Computed values

## triclinic CrTiO₃ (space group P1, triclinic)
r2SCAN+U results
stiffness matrix element C45: 2.8 GPa
stiffness matrix element C46: 1.3 GPa
stiffness matrix element C56: -13.2 GPa

## triclinic C₆H₇ClN₂O₂ (space group P1̄, triclinic)
r2SCAN+rVV10 results
shear modulus: 5.8 GPa
modulus of elasticity: 15.9 GPa
Poisson coefficient: 0.36
crystallographic density Dx: 1.58 g/cm³
bulk modulus of elasticity: 12.6 GPa
universal anisotropy index A^U: 12

## WO3 (space group Pbcn)
r2SCAN results
Vzz(W): 15.4 ×10²¹ V/m²
ηQ(W): 0.80

## SiS2F5 (space group C2/m)
GAM results
theoretical E_gap: 0.00 eV

## cubic NdB₆(111) on a face-centered cubic Au(111) substrate
r2SCAN+rVV10 results
work of separation: 2.01 J/m²
shortest distance across the interface: 2.35 Å
contact potential difference Φ(NdB₆) − Φ(Au): -1.03 eV

## hexagonal tantalum monoarsenide (space group P6₃/mmc, hexagonal)
r2SCAN results
crystallographic density Dx: 12.11 g/cm³
E_coh: 5.61 eV/atom
total DOS at the Fermi energy: 0.165 per eV per atom

## CSi3 (space group P-6m2), +0.75% biaxial strain in the (0001) plane
GFN1-xTB (tight binding) results
softest optical mode frequency at q = 0 (negative if unstable): 86.44 cm⁻¹

## karelianite (divanadium trioxide), -2.4% (101̄0) biaxial strain
PBEsol results
remark: doubtful; without LO-TO splitting
maximum zone-center phonon frequency (no LO-TO splitting): 662 cm⁻¹

## YPd8Pt4 (space group I4/mmm)
r2SCAN results
yttrium 4d density of states at the Fermi energy per eV per yttrium atom: 0.22
palladium 4d density of states at the Fermi energy per eV per palladium atom: 0.95
platinum 5d density of states at the Fermi energy per eV per platinum atom: 1.17

## monoclinic Sn₇Ge₆PbSi₂ (space group Pm, monoclinic)
r2SCAN results
crystallographic density Dx: 5.541 g/cm³
average nearest-neighbor distance: 2.591 Å
lattice parameter a: 6.081 Å
b-axis length: 4.312 Å
c-axis length: 17.49 Å
angle β between the conventional lattice vectors a and c: 90.02 °

## tetragonal BaPbIrGe₂ (space group I4mm, tetragonal)
LDA results
density of states within about 0.2 eV of the Fermi energy: 0.348 states/eV per atom

## K2Co2Cl7 (space group P21)
r2SCAN+U+rVV10 results
net spin moment: 0.00 μ_B/atom

## Na3PO4 (space group Pmn21)
r2SCAN results
electron effective mass along b: 0.51 mₑ
me* along a: 0.53 mₑ
c-axis electron effective mass: 0.54 mₑ

## monoclinic Na₂TbHoS₄ (space group P2/m, monoclinic)
r2SCAN results
closest Ho–S contact distance: 2.73 Å
closest Tb–S contact distance: 2.75 Å
closest Na–S contact distance: 2.90 Å

## trigonal AcPa₂O₆ (space group P3̄m1, trigonal)
HSE06 results
theoretical E_gap: 0.00 eV

## hexagonal Ti₁₀Al₃Sb₃ (space group P6̄2m, hexagonal)
r2SCAN results
N(EF) including spin-orbit coupling: 0.62 per eV per atom